DFT results

Task: estimate the r²SCAN result for SrCdGeSe₄ in Ama2, #40.
Answer: volumetric mass density 4.93 g/cm³, energy relative to competing phases -20 meV/atom and crystal binding energy relative to isolated atoms 3.47 eV/atom

Task: estimate the r²SCAN result for CsCl-type HfPd.
Answer: volumetric mass density 13.12 g/cm³, energy relative to competing phases 87 meV/atom, crystal binding energy relative to isolated atoms 5.87 eV/atom and total DOS at the Fermi energy 0.83 per eV per atom

Task: estimate the r²SCAN+rVV10 result for Na6Sn2Se7 in C2/c.
Answer: volumetric mass density 3.75 g/cm³, energy relative to competing phases 17 meV/atom and crystal binding energy relative to isolated atoms 3.19 eV/atom
Experiment gives Na6Sn2Se7 (monoclinic) a density of 3.71 g/cm³ (single crystal, experimental density).

Task: estimate the r²SCAN result for CaTm₄C₂O₃ in R3̄m, #166.
Answer: volumetric mass density 9.18 g/cm³ and energy relative to competing phases 19 meV/atom

Task: estimate the PBEsol result for CuMgGa4S8 in P1.
Answer: volumetric mass density 3.56 g/cm³ and total DOS at the Fermi energy 0.38 per eV per atom

Task: estimate the PBE result for tetragonal lead tellurite.
Answer: volumetric mass density 6.93 g/cm³, energy relative to competing phases -2 meV/atom and crystal binding energy relative to isolated atoms 4.04 eV/atom
In the lab, PbTeO3 (cubic) shows a density of 7.39 g/cm³ (directly measured density).

Q: What does r²SCAN+rVV10 give for Pb₆Mg₂Ge₁₁O₃₀ in R3̄, #148?
A: The volumetric mass density is 6.35 g/cm³, the energy relative to competing phases is 44 meV/atom and the crystal binding energy relative to isolated atoms is 4.94 eV/atom.

Task: estimate the PBEsol result for TcMnIr₂ in Pmma, #51.
Answer: volumetric mass density 16.76 g/cm³ and total DOS at the Fermi energy 0.54 per eV per atom

Task: estimate the r²SCAN result for KCu₃O₂ in P3̄m1, #164.
Answer: volumetric mass density 3.98 g/cm³, energy relative to competing phases 42 meV/atom and crystal binding energy relative to isolated atoms 3.80 eV/atom

Q: What does r²SCAN+U give for Cs₂CoPdF₆ in P4/mmm, #123?
A: The volumetric mass density is 5.68 g/cm³ and the energy relative to competing phases is 10 meV/atom.

Q: What does r²SCAN+U+rVV10 give for Ca₂Mn₃O₈ in C2/m, #12?
A: The volumetric mass density is 4.17 g/cm³ and the energy relative to competing phases is -34 meV/atom.

Q: What does PBE give for CsAlTe2 in C2/c?
A: The volumetric mass density is 3.95 g/cm³, the energy relative to competing phases is -89 meV/atom and the crystal binding energy relative to isolated atoms is 3.10 eV/atom.

Q: What does r²SCAN give for Zr₂TiMoGe₂ in Immm, #71?
A: The volumetric mass density is 7.35 g/cm³, the energy relative to competing phases is -50 meV/atom, the crystal binding energy relative to isolated atoms is 5.70 eV/atom and the total DOS at the Fermi energy is 0.45 per eV per atom.

Q: What does r²SCAN give for Rb2Ta4O11 in C2/m?
A: The volumetric mass density is 6.47 g/cm³ and the crystal binding energy relative to isolated atoms is 6.67 eV/atom.

Task: estimate the r²SCAN+D4 result for (H₂SO₄)₂(N₃S₄)(HSO₄) in P1, #1.
Answer: volumetric mass density 1.94 g/cm³ and energy relative to competing phases 125 meV/atom

Task: estimate the r²SCAN+rVV10 result for ScGeSi in Cmcm, #63.
Answer: volumetric mass density 4.63 g/cm³, energy relative to competing phases 61 meV/atom, crystal binding energy relative to isolated atoms 4.92 eV/atom and total DOS at the Fermi energy 0.37 per eV per atom